First-principles data

AsLiO4Sr (Pna21, no. 33) | r²SCAN | volume: 14.0 Å3/atom
AuS2Tl (Cmcm, no. 63) | HSE | volume: 30.8 Å3/atom
Ge3Pd4SiSr2 (P-4m2, no. 115) | r²SCAN | volume: 19.5 Å3/atom
Ag2Cl7K3 (I4/mmm, no. 139) | r2SCAN+rVV10 | volume: 26.5 Å3/atom